formula, space group, theory, 900 K thermoelectric power (TEP) without doping [uV/K]
Ag2SiSe3, Cmc2_1, HSE06 + SOC, -532